Computed values

Crystal; Space group; Case; Theory; Result
Sn2Pb4S3Se3; Cm; -1.5% biaxial strain parallel to (100), zero out-of-plane strain; HSE06; "average nearest-neighbor distance 2.847 Å; shortest bond length from Se to its first coordination sphere 2.794 Å; longest Se bond length in the first coordination shell 3.189 Å"
magnesium nickel germanide Mg5Ni6Ge; Immm; -; r²SCAN; "Ni 3d projected DOS at the Fermi level (states/eV per Ni atom) 0.74; Ge 4s projected DOS at the Fermi level (states/eV per Ge atom) 0.059; Ge 4p projected DOS at the Fermi level (states/eV per Ge atom) 0.42"